{"compound": "Sc3PtLi3O8", "space_group": "R-3m, rhombohedral", "method": "r²SCAN", "hull distance [meV atom⁻¹]": 58, "energy of cohesion [eV per atom]": 5.71, "mass density [g/cc]": 4.95, "formation energy per atom including spin-orbit coupling [eV per atom]": -2.697}
{"compound": "Co4NiNb", "space_group": "F-43m, cubic", "method": "r²SCAN", "remark": "without LO-TO splitting", "highest-frequency Γ mode without LO–TO splitting [cm-1]": 390}
{"compound": "orthorhombic MgLiN", "method": "r²SCAN", "slope of ω(P) for the highest-energy phonon [cm-1/GPa]": 6.5, "Grueneisen coefficient of the highest-lying vibrational mode": 1.08, "lowest mode gamma of vibrations at 50 cm-1 or higher": 0.52, "bulk modulus B [GPa]": 104}
{"compound": "NbBr4", "space_group": "C2/m", "system": "(100) surface, ending in Br over Br and 2 Br, from the bulk band edges", "method": "HSE", "surface ionization potential [eV]": 6.72}
{"compound": "CuScO3", "space_group": "R-3c, rhombohedral", "system": "in the GdCuO3 lattice", "method": "OFR2", "DOS near EF (about ±0.2 eV) [states/eV per atom]": 0.304}
{"compound": "ZnFe6Si", "space_group": "P4/mmm, tetragonal", "method": "SOGGA11", "net magnetic moment μ [Bohr magnetons per atom]": 1.48}
{"compound": "AlZn2Rh4Hf", "space_group": "P4/mmm, tetragonal", "method": "r²SCAN", "electron–phonon coupling constant λ": 0.11, "partial λ of the lowest three phonon branches relative to λ_tot [%]": 28, "critical temperature for superconductivity [K]": 0.00, "superconducting critical temperature Tc (anisotropic calculation) [K]": 0.00, "phonon-enhanced Sommerfeld coefficient [mJ/(K² mol of formula units)]": 4.9, "density of states at the Fermi level for both spins [per eV per atom]": 0.23}
{"compound": "Ga5Y", "space_group": "Cmmm, orthorhombic", "method": "r²SCAN", "ħω_p [eV]": 6.43, "√⟨v_F²⟩ [×10⁵ m/s]": 9.00, "ρλ [×10⁻¹⁶ Ω m²]": 12.0, "smallest principal plasma frequency [eV]": 5.37, "maximum plasma frequency [eV]": 6.96, "resistivity–mean free path product along the best axis [×10⁻¹⁶ Ω m²]": 10.4}
{"compound": "AuLiF4", "space_group": "C2/c, monoclinic", "system": "conduction electrons", "method": "HSE06 with spin–orbit coupling", "S at carrier concentration 1e+18 cm⁻³ and T = 600 K [μV/K]": -834, "S at carrier concentration 1e+19 cm⁻³ and T = 600 K [μV/K]": -636, "S at carrier concentration 1e+20 cm⁻³ and T = 600 K [μV/K]": -438, "S at carrier concentration 1e+21 cm⁻³ and T = 600 K [μV/K]": -241}
{"compound": "TiP-type HfAs", "space_group": "P63/mmc, hexagonal", "method": "r²SCAN", "R at λ = 450 nm [%]": 38, "R at λ = 550 nm [%]": 50, "R at λ = 633 nm [%]": 53, "R at λ = 650 nm [%]": 54}
{"compound": "Pnnm FeAs2(010) on R-3m RbTbSe2(10-14)", "method": "r²SCAN+rVV10", "ideal work of separation [J/m2]": 0.43, "shortest distance across the interface [Å]": 2.46, "interfacial dipole [eV]": 1.37}
{"compound": "YGdRb2O4", "space_group": "P-3m1, trigonal", "method": "r²SCAN", "Y 4d PDOS per atom integrated over occupied states": 1.2, "Y 4d-band center vs. VBM (occupied states) [eV]": -1.72, "O 2p PDOS per atom integrated over occupied states": 5.1, "O 2p-band center vs. VBM (occupied states) [eV]": -1.23}
{"compound": "TiGeO4", "space_group": "Cmmm, orthorhombic", "system": "+0.75% [001] uniaxial strain", "method": "r²SCAN", "frequency of the lowest Γ-point optical mode (negative values denote imaginary frequencies) [cm-1]": 138.2, "κl,avg (300 K) [W m⁻¹ K⁻¹]": 22.08, "average lattice thermal conductivity of the isotopically pure crystal at 300 K [W m⁻¹ K⁻¹]": 22.48}
{"compound": "Hg2GeSiAs4", "space_group": "I-4, tetragonal", "system": "Ge antisite on the Si site, at the chemical potential limit most favorable to the defect", "method": "r²SCAN+rVV10 with HSE06 band edges", "defect formation energy ΔHD,q (q = 0, EF = EV) [eV]": 0.07}
{"compound": "AgCu8Ca3", "space_group": "R3m, rhombohedral", "method": "r²SCAN", "Cu–Cu nearest-neighbor distance [Å]": 2.53, "minimum Ca–Cu interatomic distance [Å]": 2.87, "minimum Cu–Ag interatomic distance [Å]": 2.90}
{"compound": "MgAgYF6", "space_group": "P42nm, tetragonal", "system": "Zr incorporated on the Y sublattice", "method": "r²SCAN with HSE06 band edges", "no-phonon line energy for hole trapping by the defect in charge state 0 [eV]": 3.92, "relaxation energy E_rel (hole capture, initial charge 0) [eV]": 1.61, "mean phonon energy ħω for hole capture at q = 0 [meV]": 44, "lower bound to the Huang-Rhys S factor for hole capture at a centre in charge state 0": 36.6, "classical activation barrier to radiationless hole capture at a centre of charge 0 [eV]": 0.84, "luminescence band maximum for radiative capture of a hole by the defect with charge 0 [eV]": 2.32}
{"compound": "Co9CeSi4", "space_group": "I4/mcm, tetragonal", "method": "r²SCAN with spin–orbit coupling", "orbital moment per Ce atom (M ∥ c) [μ_B]": -0.050, "orbital magnetic moment of cerium with spins along the a axis [μ_B]": -0.093}
{"compound": "Rh5BaP3", "space_group": "Cmcm, orthorhombic", "method": "r²SCAN", "σ_abs/V for a small spherical nanoparticle in water at λ = 400–700 nm [μm²/μm³]": 14, "σ_abs/V for a small spherical nanoparticle in water at λ = 700–1350 nm [μm²/μm³]": 4.6}
{"compound": "Ca2AuSn3", "space_group": "Fmmm", "method": "r²SCAN", "σ_abs/V for a small spherical nanoparticle in water at λ = 400–700 nm [μm²/μm³]": 14, "σ_abs/V for a small spherical nanoparticle in water at λ = 700–1350 nm [μm²/μm³]": 6.1}
{"compound": "UCr2Rb2S6", "space_group": "C2/m, monoclinic", "method": "r²SCAN+rVV10", "absolute value of the nuclear quadrupole coupling constant of chromium [MHz]": 2.59, "highest Cr NQR frequency [MHz]": 1.37}
{"compound": "ZrCu2SeS2", "space_group": "C2/m, monoclinic", "method": "r²SCAN with spin–orbit coupling", "remark": "The undoped crystal's own electrons and holes change the coefficient by 10 μV/K or more up to 10¹⁸ per cm³ at 600 K and up to 10¹⁹ at 900 K, and the second set's often at heavier doping and lower temperature too. Those values hang on the gap, and on giving electrons and holes the same relaxation time. r2SCAN usually makes a gap too narrow. HSE06 gives these bands a gap of 1.23 eV", "intrinsic electrical conductivity divided by the relaxation time at 600 K [×10¹⁸ per Ω m s]": 0.0071, "intrinsic electrical conductivity divided by the relaxation time at 900 K [×10¹⁸ per Ω m s]": 0.12}
{"compound": "Cd3Se2S", "space_group": "Cc", "method": "HSE06 with spin–orbit coupling", "S (undoped, highest-σ direction, 900 K) [μV/K]": -622, "undoped Seebeck coefficient along the second-best conducting direction at 900 K [μV/K]": -658, "zero-doping Seebeck coefficient at 900 K in the third most conductive principal direction [μV/K]": -672}
{"compound": "Sr2ScRhO6", "space_group": "Fm-3m", "method": "r²SCAN", "net magnetic moment μ [Bohr magnetons per atom]": 0.20}
{"compound": "NbPd3Zn2", "space_group": "P4/mmm", "method": "r²SCAN", "11 component of the elastic stiffness tensor in Voigt notation [GPa]": 280, "12 component of the elastic stiffness tensor in Voigt notation [GPa]": 97.7, "13 component of the elastic stiffness tensor in Voigt notation [GPa]": 155, "33 component of the elastic stiffness tensor in Voigt notation [GPa]": 214, "44 component of the elastic stiffness tensor in Voigt notation [GPa]": 100, "66 component of the elastic stiffness tensor in Voigt notation [GPa]": 55.3}